When chalcopyrite CuGaTe2 (space group I-42d) is calculated with DFT (PBEsol), the density is 6.014 g/cm³, the mean distance to the nearest neighbour is 2.568 Å, the lattice constant a is 5.989 Å, the lattice constant c is 11.96 Å and the mean distance from Cu to its 4 nearest neighbours is 2.543 Å. Measurements on it find a density of 5.99 g/cm³ (chalcopyrite) and a = 6 Å (chalcopyrite, 300 K). We ran DFT (r2SCAN) on HfRh (space group Pm-3m) and found that its density is 13.63 g/cm³, its energy above competing phases is 71 meV/atom, its cohesive energy is 6.82 eV/atom and its states at Fermi level is 0.89 per eV per atom. When Mn2O4Pb (space group No. 40) is calculated with r²SCAN+U+rVV10, the density is 7.33 g/cm³ and the energy above competing phases is 56 meV/atom. We ran DFT-LDA on Na2Nb4O11 (space group No. 35) and found that its density is 4.59 g/cm³. As measured, Na2Nb4O11 (C2/c) has a density of 4.82 g/cm³ (X-ray density). We ran r²SCAN+rVV10 on Cs2I6Re (space group No. 225) and found that its density is 5.44 g/cm³ and its cohesive energy is 2.93 eV/atom. We ran DFT (r2SCAN) on NRe4W (space group No. 156) and found that its density is 19.67 g/cm³, its energy above competing phases is 57 meV/atom, its cohesive energy is 7.26 eV/atom and its states at Fermi level is 0.50 per eV per atom. When LiYCu2P2 (space group P-3m1) is calculated with DFT (r2SCAN), the density is 5.27 g/cm³, the energy above competing phases is -29 meV/atom, the cohesive energy is 4.28 eV/atom and the states at Fermi level is 0.05 per eV per atom. When FrTe4TlY2 (space group No. 10) is calculated with r²SCAN+rVV10, the density is 6.21 g/cm³ and the energy above competing phases is 25 meV/atom. When MnO6OsSr2 (space group No. 15) is calculated with DFT (r2SCAN), the density is 7.09 g/cm³, the energy above competing phases is -7 meV/atom and the cohesive energy is 5.52 eV/atom. We ran DFT (r2SCAN) on CoFe3HfTa (space group No. 160) and found that its density is 11.76 g/cm³, its cohesive energy is 5.65 eV/atom and its states at Fermi level is 0.876 per eV per atom. We ran r²SCAN+rVV10 on Cl4NaOTa (space group No. 5) and found that its density is 3.86 g/cm³, its energy above competing phases is 14 meV/atom and its cohesive energy is 4.60 eV/atom. We ran r²SCAN+rVV10 on BaKP (space group No. 194) and found that its density is 3.72 g/cm³, its energy above competing phases is -42 meV/atom and its cohesive energy is 3.14 eV/atom. We ran DFT (PBEsol) on actinium oxychloride (space group No. 129) and found that its density is 7.41 g/cm³. Experiment gives it a density of 7.23 g/cm³ (298 K). When Li2MoO5Y2 (space group No. 2) is calculated with r²SCAN+U, the density is 4.82 g/cm³ and the energy above competing phases is 176 meV/atom. When fergusonite YNbO4 (space group C2/c) is calculated with r²SCAN+rVV10, the density is 5.58 g/cm³, the energy above competing phases is -118 meV/atom and the cohesive energy is 7.27 eV/atom. Measurements on it find a density of 5.57 g/cm³ (β-fergusonite, calculated from cell). We ran DFT (r2SCAN) on GdNi2B2C (space group I4/mmm) and found that its density is 7.84 g/cm³, its energy above competing phases is -38 meV/atom, its cohesive energy is 6.08 eV/atom and its states at Fermi level is 0.41 per eV per atom. We ran DFT (r2SCAN) on GeNiZr (space group No. 62) and found that its density is 7.93 g/cm³, its cohesive energy is 5.56 eV/atom and its states at Fermi level is 0.174 per eV per atom. When In2Rh (space group No. 123) is calculated with DFT (r2SCAN), the density is 8.71 g/cm³, the cohesive energy is 3.84 eV/atom and the states at Fermi level is 0.455 per eV per atom. We ran r²SCAN+U on F8GeMn (space group No. 15) and found that its density is 3.92 g/cm³ and its energy above competing phases is -1 meV/atom. When magnesium cyanamide (space group No. 194) is calculated with DFT (r2SCAN), the density is 2.46 g/cm³, the energy above competing phases is -316 meV/atom and the cohesive energy is 5.48 eV/atom. We ran r²SCAN+rVV10 on CaNa2O4 (space group No. 12) and found that its density is 2.88 g/cm³, its energy above competing phases is 59 meV/atom and its cohesive energy is 3.88 eV/atom. We ran DFT (r2SCAN) on Au5Cd8 (space group I-43m) and found that its density is 12.51 g/cm³, its energy above competing phases is 48 meV/atom, its cohesive energy is 2.14 eV/atom and its states at Fermi level is 0.14 per eV per atom. When Pt4Si4SrY (space group No. 99) is calculated with DFT (r2SCAN), the density is 10.01 g/cm³, the cohesive energy is 5.80 eV/atom and the states at Fermi level is 0.41 per eV per atom. We ran DFT (r2SCAN) on Co5Fe4Mn (space group No. 123) and found that its density is 8.27 g/cm³, its energy above competing phases is 5 meV/atom, its cohesive energy is 4.78 eV/atom and its states at Fermi level is 0.18 per eV per atom. We ran r²SCAN+U on CrF4K (space group No. 63) and found that its density is 3.10 g/cm³ and its energy above competing phases is -20 meV/atom. We ran DFT (PBE) on Br3I3Na2Sn (space group No. 42) and found that its density is 3.138 g/cm³, its mean distance to the nearest neighbour is 2.801 Å, its lattice constant a is 10.85 Å, its lattice constant b is 12.02 Å, its lattice constant c is 12.74 Å and its mean distance from the Na site to its 12 nearest neighbours is 4.132 Å. We ran DFT (r2SCAN) on millerite (nickel(II) sulfide) (space group No. 160) and found that its density is 5.43 g/cm³, its cohesive energy is 4.26 eV/atom and its states at Fermi level is 0.38 per eV per atom. In experiments on NiS (R3m), the density is 5.5 g/cm³ (rhombohedral) and the cohesive energy is 4.12 eV per atom (millerite). We ran DFT (PBEsol) on MnSe2Zn (space group No. 115) and found that its density is 5.09 g/cm³. Experimentally, Zn0.5Mn0.5Se (alloy, wurtzite, P63mc) has a density of 4.7869 g/cm³ (X-ray density, X-ray diffraction). We ran PBE+U on AsCoCrO5 (space group No. 15) and found that its density is 4.58 g/cm³. We ran DFT (r2SCAN) on Cs3Pb3SrTl (space group No. 11) and found that its density is 5.68 g/cm³, its energy above competing phases is 43 meV/atom and its cohesive energy is 2.19 eV/atom. We ran r²SCAN+D4 on Au3BiS3 (space group No. 173) and found that its density is 9.03 g/cm³ and its energy above competing phases is 192 meV/atom. When B2 AlIr (space group No. 221) is calculated with DFT (r2SCAN), the density is 13.58 g/cm³, the energy above competing phases is -132 meV/atom, the cohesive energy is 6.40 eV/atom and the states at Fermi level is 0.18 per eV per atom. When AlIr (Pm-3m) is measured, the density is 13.709 g/cm³ (X-ray).